Calculated properties

1. Cr4AlGa (P4/nmm): DFT-HSE06 calculated Eg 0.0 eV
2. MnTe2 (Fd-3m): SCAN+rVV10 (remark: doubtful: differences from other cells or methods may come from unequal k-meshes, smearings or other settings) spin polarization around the Fermi energy 66.49 %
3. orthorhombic CaTl₂Cl₃F (Immm): r2SCAN+rVV10 formation energy relative to the convex hull 82 meV per atom, atomization energy per atom 3.83 eV atom⁻¹, volumetric mass density 5.02 g/cm3, DFT+SOC formation energy -2.099 eV atom⁻¹
4. AlSb₀.₈₇₅As₀.₁₂₅/aluminum antimonide interface, strained to InAs (001): HSE06 + SOC Ec(AlSb) - Ec(AlAs₀.₁₂₅Sb₀.₈₇₅) 0.00705 eV, Ev(AlAs₀.₁₂₅Sb₀.₈₇₅) - Ev(AlSb) -0.0844 eV, calculated energy gap of AlSb0.875As0.125 1.50 eV, calculated energy gap of AlSb 1.42 eV